r2SCAN meta-GGA predicts that Mg₄NSb₂ (I4/mmm) has a conventional cell volume of 270.1 Å³ and a number of formula units Z of 2.